* monoclinic MnTeO4 [Cm, #8]: r²SCAN volume of the conventional unit cell 561.1 Å³, number of formula units Z 8, volume per atom 11.69 Å³